Calculated properties

Calculations on Sn5Ge4Si (Imm2) (+1.5% shear strain between [001] and [100]) with r²SCAN yield a softest optical mode frequency at q = 0 (negative if unstable) of 38.96 1/cm. Calculations on Ti5Ni6Al (Immm) (on the lattice of Ti5Ru6Al) with r²SCAN yield a mean density of states in a window of roughly ±0.4 eV centred on E_F of 0.926 states/eV per atom, a Voigt–Reuss–Hill shear modulus of 39.51 GPa, a Young's modulus (Voigt–Reuss–Hill average) of 106.4 GPa, a ν_H of 0.346, a polycrystalline longitudinal sound velocity of 5.281 km s⁻¹ and a v_t (polycrystal) of 2.562 km s⁻¹. With r2SCAN+rVV10 with HSE06 band edges, we obtain for tetragonal Si3Ge(112) [diamond structure (110)] covered by hexagonal GaN(11-20) a valence band offset E_v(GaN) − E_v(Si3Ge) of -1.88 eV and a conduction band offset E_c(GaN) − E_c(Si3Ge) of 0.496 eV. With r²SCAN, we obtain for Gd2Mn3Sb4S12 (P-1) an effective mass of holes in a direction inclined at 11° to [1−10] of 1.3 m0, a m_h* (6° from c) of 2.1 m0 and a m* of holes at 28° from the normal to (100) of 7.2 m0.